Calculations on K6Na3GaP4 in P63/mmc with r2SCAN+rVV10 yield a nearest neighbours (Ga–P) of 2.32 Å, a nearest neighbours (Na–P) of 3.06 Å and a nearest neighbours (K–Na) of 3.23 Å.
Calculations on ScPd3Al2 in P4/mmm with r2SCAN yield a nearest neighbours (Pd–Al) of 2.60 Å and a nearest neighbours (Sc–Pd) of 2.90 Å.
Calculations on HfTaSn in P4/nmm, No. 129 with r2SCAN yield a nearest neighbours (Ta–Ta) of 2.82 Å, a nearest neighbours (Ta–Sn) of 2.89 Å and a nearest neighbours (Hf–Sn) of 2.91 Å.
With r2SCAN+U, we obtain for Sr2FeHfO6 in Fm-3m a nearest neighbours (Fe–O) of 1.94 Å, a nearest neighbours (Hf–O) of 2.04 Å and a nearest neighbours (Sr–O) of 2.82 Å.
With r2SCAN+rVV10, we obtain for RbAsTe2 in P1, No. 1 a nearest neighbours (As–Te) of 2.56 Å and a nearest neighbours (Rb–As) of 3.74 Å.
Calculations on Ta3Mo2Ir in P4/mmm, No. 123 with r2SCAN yield a nearest neighbours (Ta–Mo) of 2.74 Å and a nearest neighbours (Ta–Ir) of 2.79 Å.
Calculations on CuCrV4O12 in C2, No. 5 with r2SCAN+U yield a nearest neighbours (V–O) of 1.64 Å, a nearest neighbours (Cr–O) of 1.95 Å and a nearest neighbours (Cu–O) of 1.98 Å.
Calculations on K2AgNpO6 in I4/mmm, No. 139 with r2SCAN yield a nearest neighbours (Np–O) of 1.86 Å, a nearest neighbours (Ag–O) of 1.99 Å and a nearest neighbours (K–O) of 2.90 Å.
With r2SCAN+U, we obtain for Cs2Sr2PuO6 in C2/m, No. 12 a nearest neighbours (Pu–O) of 2.09 Å, a nearest neighbours (Sr–O) of 2.50 Å and a nearest neighbours (Cs–O) of 3.02 Å.
With r2SCAN+rVV10, we obtain for AuScTe2 in P-421m, No. 113 a nearest neighbours (Au–Te) of 2.78 Å and a nearest neighbours (Sc–Te) of 2.87 Å.
With r2SCAN, we obtain for CsCuInP6O18 in P-1 a nearest neighbours (P–O) of 1.47 Å, a nearest neighbours (Cu–O) of 1.94 Å, a nearest neighbours (In–O) of 2.14 Å and a nearest neighbours (Cs–O) of 2.99 Å.
Calculations on SrY2Si2S8 in Cc, No. 9 with r2SCAN yield a nearest neighbours (Si–S) of 2.10 Å, a nearest neighbours (Y–S) of 2.72 Å and a nearest neighbours (Sr–S) of 2.92 Å.
With r2SCAN, we obtain for LaMg3Ag2 in P6/mmm, No. 191 a nearest neighbours (Mg–Ag) of 2.79 Å and a nearest neighbours (La–Ag) of 3.32 Å.
With r2SCAN+U, we obtain for CrV6Sb3O24 in R3, No. 146 a nearest neighbours (V–O) of 1.64 Å, a nearest neighbours (Cr–O) of 1.95 Å and a nearest neighbours (Sb–O) of 1.95 Å.
With r2SCAN, we obtain for YFeRhSi2 in I-4m2 a nearest neighbours (Fe–Si) of 2.34 Å, a nearest neighbours (Rh–Si) of 2.34 Å and a nearest neighbours (Y–Si) of 3.10 Å.
Calculations on manganese metal in P63/mmc, No. 194 with r2SCAN yield a nearest neighbours (Mn–Mn) of 2.37 Å.
With r2SCAN, we obtain for Zr4Zn3In in P4/mmm, No. 123 a nearest neighbours (Zr–Zn) of 2.87 Å and a nearest neighbours (Zr–In) of 3.10 Å.
Calculations on Zr3Ni2Pd2Sb4 in Pm, No. 6 with r2SCAN yield a nearest neighbours (Ni–Sb) of 2.52 Å, a nearest neighbours (Pd–Sb) of 2.62 Å, a nearest neighbours (Zr–Ni) of 2.75 Å and a nearest neighbours (Zr–Sb) of 2.80 Å.
Calculations on Rb3UF7 in Cm with r2SCAN+U yield a nearest neighbours (U–F) of 2.23 Å and a nearest neighbours (Rb–F) of 2.73 Å.
With r2SCAN+U, we obtain for Cu2InIrO6 in C2/c, No. 15 a nearest neighbours (Ir–O) of 1.88 Å, a nearest neighbours (Cu–O) of 1.89 Å and a nearest neighbours (In–O) of 2.16 Å.
With r2SCAN, we obtain for RhPdSn in P63/mmc, No. 194 a nearest neighbours (Rh–Sn) of 2.59 Å and a nearest neighbours (Pd–Pd) of 2.80 Å.
With r2SCAN, we obtain for K2Hg(NO3)2 in C2/m a nearest neighbours (N–O) of 1.25 Å, a nearest neighbours (K–O) of 2.80 Å and a nearest neighbours (Hg–O) of 3.34 Å.
With r2SCAN+rVV10, we obtain for C21H13NOS2 in P-1, No. 2 a nearest neighbours (C–H) of 1.08 Å, a nearest neighbours (C–N) of 1.17 Å, a nearest neighbours (C–O) of 1.35 Å, a nearest neighbours (C–C) of 1.36 Å and a nearest neighbours (C–S) of 1.75 Å.
With r2SCAN, we obtain for Mg14GaSb in Amm2 a nearest neighbours (Mg–Ga) of 3.10 Å, a nearest neighbours (Mg–Mg) of 3.11 Å and a nearest neighbours (Mg–Sb) of 3.12 Å.
With r2SCAN, we obtain for TiCoPt2 in P4/mmm, No. 123 a nearest neighbours (Co–Pt) of 2.70 Å and a nearest neighbours (Ti–Pt) of 2.70 Å.
With r2SCAN, we obtain for RaBe2P2 in I4/mmm, No. 139 a nearest neighbours (Be–P) of 2.26 Å and a nearest neighbours (Ra–P) of 3.38 Å.
Calculations on EuNi5In in R-3m with r2SCAN yield a nearest neighbours (Ni–Ni) of 2.41 Å, a nearest neighbours (Ni–In) of 2.64 Å and a nearest neighbours (Eu–Ni) of 2.82 Å.
Calculations on CuZnV2O7 in C2 with r2SCAN yield a nearest neighbours (V–O) of 1.65 Å, a nearest neighbours (Cu–O) of 1.90 Å and a nearest neighbours (Zn–O) of 1.97 Å.
With r2SCAN, we obtain for Ba3In2Al2 in C2/m, No. 12 a nearest neighbours (Al–Al) of 2.64 Å, a nearest neighbours (In–Al) of 2.84 Å and a nearest neighbours (Ba–Al) of 3.57 Å.
With r2SCAN, we obtain for Ba2Pd4Sn3As in P-4m2 a nearest neighbours (Pd–Sn) of 2.68 Å, a nearest neighbours (Pd–As) of 2.69 Å and a nearest neighbours (Ba–Sn) of 3.49 Å.
With r2SCAN, we obtain for MgPd6Au in P4/mmm, No. 123 a nearest neighbours (Pd–Pd) of 2.75 Å, a nearest neighbours (Mg–Pd) of 2.77 Å and a nearest neighbours (Pd–Au) of 2.77 Å.
With r2SCAN, we obtain for Sr3MoO6 in C2/m, No. 12 a nearest neighbours (Mo–O) of 1.92 Å and a nearest neighbours (Sr–O) of 2.41 Å.